DFT (r2SCAN) predicts that the (101) surface of Cu3Si (space group I4/mmm) (ending in half a plane of Cu over Cu, Cu and Si) has a Δz of surface Cu (positive away from the slab center) of -0.58 Å.
hybrid DFT (HSE06) gives CdSnZn2Te4 (space group I-4) (+0.75% uniaxial strain along [001]) a lattice parameter a of 6.565 Å, a unit-cell parameter c of 12.79 Å, a mass per unit volume of 5.253 g/cm3, a mean nearest-neighbour distance of 2.751 Å, a shortest center-to-vertex distance in the Sn coordination polyhedron of 3.082 Å and a maximum first-shell Sn–neighbour separation r_max of 3.082 Å.
DFT (r2SCAN) gives La4RuPt2 (space group Pbam, #55) a CIE 1976 lightness of 74, a CIELAB red-green coordinate a* of 0.00, a CIE 1976 b* coordinate of 5 and a colour coordinate C* (CIELAB) of 5.
DFT (r2SCAN) gives orthorhombic La2TiO5 a closest Ti–O contact distance of 1.78 Å and a closest La–O contact distance of 2.38 Å.
DFT (r2SCAN) gives Li4RuH6 (space group R-3c, #167) (absolute temperature 300 K) a median phonon MFP for thermal transport of 12 nm, a median velocity of the phonons responsible for heat conduction of 3.3 km s⁻¹ and a median phonon scattering time for heat-carrying modes of 3.8 ps.
DFT (r2SCAN) predicts that NaCa4AgSn2 (space group R-3m, #166) has an E_f of -0.59 eV/atom.
hybrid DFT (HSE06) predicts that a vacancy–gallium defect pair (v_Zn–Ga_Zn) in zincite (ZnO) has a pair binding energy (Ga_Zn⁺ + v_Zn⁰ → (Ga_Zn-v_Zn)⁺, energy cost of separating the pair) of 0.43 eV, a pair binding energy (Ga_Zn⁺ + v_Zn⁻ → (Ga_Zn-v_Zn)⁰, energy cost of separating the pair) of 0.75 eV and a pair binding energy (Ga_Zn⁺ + v_Zn²⁻ → (Ga_Zn-v_Zn)⁻, energy cost of separating the pair) of 1.06 eV.
HSE06+BSE predicts that CsK2AsO4 (space group I-42m, #121) ([110] axis strained uniaxially by -1%) has an E_b (lowest direct exciton) of 1.195 eV and a BSE refractive index at 589 nm of 1.725.
DFT (r2SCAN) gives K2ZrAs2O6 (space group P-3m1, #164) a zz component of the O electric-field-gradient tensor in its principal axis system of 9.71 ×10²¹ V/m², a η of the EFG at O of 0.12, an O quadrupolar coupling constant C_Q (absolute value) of 6.01 MHz and a highest zero-field quadrupole resonance frequency of the O nuclei of 1.80 MHz.
DFT (r2SCAN) gives TiAgZn2 (space group Fm-3m, #225) an absorption cross section per unit volume of a small sphere in water from 400 to 700 nm of 17 μm²/μm³ and an absorption cross section per unit volume of a small sphere in water from 700 to 1350 nm of 6.0 μm²/μm³.
r2SCAN + SOC predicts that 3R-MoS2 (space group R3m, #160) (remark: The undoped crystal's own electrons and holes change the coefficient by 10 μV/K or more up to 10¹⁸ per cm³ at 900 K, and the second set's often at heavier doping and lower temperature too. Those values hang on the gap, and on giving electrons and holes the same relaxation time. r2SCAN usually makes a gap too narrow. HSE06 gives these bands a gap of 1.41 eV) has a n_i(600 K) of 8.1e+15 per cm³ and a n_i(900 K) of 4.1e+17 per cm³.
WC gives CaCd2S3 (space group C2/m, #12) (in the unit cell of CaMg2S3) a m_e* of 0.41 m_e.
DFT (PBEsol) predicts that copper on the zinc site (Cu_Zn) in Hf2Co2Pt2ZnAl (space group P-4m2, #115) (1-in-4 replacement) has an electronic density of states near the Fermi level (within about 0.4 eV) of 0.575 states/eV per atom, an electron spin polarization in an energy window around E_F of -6.76 % and a maximum spin magnetic moment on a single atom of 1.054 Bohr magnetons.
DFT (r2SCAN) predicts that Nb4Mo5 (space group P-3m1, #164) has a compression modulus of 230 GPa.
r2SCAN+rVV10 predicts that CsAlP2TeS6 (space group C2, #5) has an average volume per atom of 27.6 Å³ per atom.
r2SCAN+rVV10 gives ScB2 (10-11) with a TbZn (110) overlayer an ideal work of separation of 2.58 J/m^2, a shortest nearest-neighbor distance across the interface of 2.22 Å and a ΔΦ (TbZn relative to ScB2) of -0.23 eV.
DFT (r2SCAN) predicts that SrMg3Cu2 (space group P6/mmm, #191) has a bare Drude plasma energy of 4.95 eV, a minimum Drude plasma frequency over polarization directions of 4.07 eV, a lowest plasmon frequency of 10.48 eV, a plasmonic FOM (−Re ε/Im ε) at 633 nm of 1.6, a solar absorptance α_s (opaque) of 20 % and a daylight transmission at 10 nm thickness of 39 %.
r2SCAN with HSE06 band edges predicts that La on Sr's site in Sr2YTaO6 (space group P21/c) (in the growth that favours it most) (remark: further charges may be stable) has a formation energy for E_F in the middle of the band gap of -1.48 eV.
r2SCAN+rVV10+SOC predicts that TaW2Ru (space group C2/m, #12) has an E_f of -0.01 eV/atom.
r2SCAN+rVV10 predicts that Fd-3m LaRh2(111) on Pm-3m TbHg(111) has an ideal work of separation of 3.40 J/m^2, a shortest nearest-neighbor distance across the interface of 2.78 Å and a ΔΦ (LaRh2 relative to TbHg) of 0.29 eV.
r2SCAN with HSE06 band edges gives a zinc-on-strontium antisite defect (Zn_Sr) in SrZn2(AsO4)2 (space group P21/c, #14) (growth conditions giving the lowest defect formation energy) a defect formation energy of the 0 charge state for E_F at the valence band edge of 1.45 eV and a defect formation energy of the -1 charge state for E_F at the valence band edge of 6.82 eV.
r2SCAN + SOC gives BaGaNbO5 (space group C2/c, #15) a spin-splitting energy ΔE (VB) of 0.00 meV, a spin-splitting parameter α of the valence band of 0.00 eV Å, a SOC-induced conduction-band spin splitting of 0.00 meV and a spin-splitting strength α in the conduction band of 0.00 eV Å.
r2SCAN+rVV10 gives Cu2CrSe4 (space group P-42m, #111) an energy above the ground-state hull of 152 meV/atom, an atomization energy per atom of 3.55 eV/atom and a mass per unit volume of 5.27 g/cm3.
DFT (r2SCAN) predicts that NdRuSi2 (space group P21/m, #11) has a T_c (μ* = 0.10, no 4f moments) of 2.0 K and a T_c (μ* = 0.16, no 4f moments) of 0.54 K.
PBE0 predicts that Zn3SeTe2 (space group C222, #21) has a theoretical energy gap of 1.78 eV.
r2SCAN+rVV10 gives CaCd2P2 (0001) with a Ti3Al (0001) overlayer (remark: this method failed a lab check: work of separation) an ideal work of separation of 2.05 J/m^2.
HSE06 + SOC gives Hg2P3Cl (space group C2/c, #15) an intrinsic thermopower along the most conductive direction at 900 K of -229 μV K⁻¹, a S (undoped, second-best conducting axis, 900 K) of -415 μV K⁻¹ and an undoped Seebeck coefficient along the third-best conducting direction at 900 K of -248 μV K⁻¹.
DFT (r2SCAN) predicts that FeCo2Ni3Pt3 (space group Imm2, #44) has an E_f of -0.15 eV/atom.
r2SCAN+rVV10 predicts that F-43m ZnTe(100) on P-4m2 InGaAs2(001) [zincblende (100)], fit 4 has a distance between the closest film and substrate atoms of 2.41 Å.
DFT (r2SCAN) gives Mg5Ir6Si (space group Immm, #71) an optical dielectric constant (real part, 633 nm) of -0.56 and an optical dielectric constant (imaginary part, 633 nm) of 11.
vdW-DF-cx predicts that TaTe5 (space group Cmcm, #63) has an average volume per atom of 29.8 Å³ per atom.
hybrid DFT (HSE06) gives AsSBr (space group P21/c, #14) a theoretical E_g^dir of 2.92 eV and a theoretical E_g^SOC of 2.76 eV. In the lab, AsSBr (phase not stated) shows a band gap of 2.5 eV (thermal gap from conductivity, conductivity versus temperature).